DFT results

Task: estimate the r2SCAN+U+rVV10 result for CuGeO3 in C2/m, no. 12.
Answer: E_form -1.41 eV atom⁻¹

Task: estimate the r2SCAN meta-GGA result for the (001) surface of Sr2CuWO6 in I4/m (ending in half a plane of Sr over O, from the bulk band edges).
Answer: surface EA 1.88 eV